Q: What does r2SCAN+rVV10 give for La₂NaPaSe₆ in R3?
A: The heat of formation is -1.87 eV/atom.

Task: estimate the r2SCAN+rVV10 result for Li3PmSm2Te6 in C2/m.
Answer: heat of formation -1.53 eV/atom

Task: estimate the r2SCAN+rVV10 result for Br₈In₃Rb₂ in C2/m.
Answer: heat of formation -1.23 eV/atom

Task: estimate the GGA-PBEsol result for Nb4CoSi in P4/mcc.
Answer: heat of formation -0.39 eV/atom

Q: What does r²SCAN give for Ag₂Au₃In in Cmmm?
A: The heat of formation is -0.11 eV/atom.

Task: estimate the r²SCAN result for Chevrel-phase Mo₆NdS₈.
Answer: heat of formation -1.08 eV/atom

Q: What does r2SCAN+rVV10 give for Cs2AgBaBr5 in Cmc21?
A: The heat of formation is -1.83 eV/atom.

Q: What does r2SCAN+rVV10 give for In2TeSe4 in I4/m?
A: The heat of formation is -0.49 eV/atom.

Q: What does r²SCAN give for YMg4Au2 in P42/mnm?
A: The heat of formation is -0.52 eV/atom.

Q: What does GGA-PBEsol give for GaIn₂Mg₃Sr₃ in P6̄2m?
A: The heat of formation is -0.33 eV/atom.

Task: estimate the HSE result for RhRu7 in Fm-3m (remark: doubtful: it includes the strain energy of another functional's geometry).
Answer: heat of formation 0.11 eV/atom

Q: What does GGA-PBEsol give for Cl₄In₂RbTl in P2/m?
A: The heat of formation is -1.12 eV/atom.

Task: estimate the r²SCAN result for I₄OW in I4/m.
Answer: heat of formation -0.65 eV/atom

Task: estimate the r²SCAN result for CoGaGe2 in I4/mmm.
Answer: heat of formation 0.00 eV/atom

Task: estimate the r²SCAN result for CrPt₆Sb in P4/mmm.
Answer: heat of formation -0.24 eV/atom

Task: estimate the HSE result for Al₂Bi₂Ga₂O₉ in Pbam.
Answer: heat of formation -2.11 eV/atom